Simulation summary

r2SCAN gives Na2Ca(O2)2 (space group Fddd) an ε<sub>STH</sub> − ε<sub>VBM</sub> of 3.09 eV and a hole self-trapping energy of 1.41 eV.
r2SCAN predicts that HfZr3O8 (space group P1) has an ε<sub>STH</sub> − ε<sub>VBM</sub> of 1.48 eV, a hole self-trapping energy of 0.47 eV and an O-centered hole polaron level depth of 1.48 eV.
r2SCAN gives MgBeO<sub>2</sub> (space group I-42d) an ε<sub>STH</sub> − ε<sub>VBM</sub> of 2.85 eV and a hole self-trapping energy of 0.85 eV.
r²SCAN+rVV10 predicts that Y(NO3)3 (space group P21/c) has an ε<sub>STH</sub> − ε<sub>VBM</sub> of 2.52 eV and a hole self-trapping energy of 1.084 eV.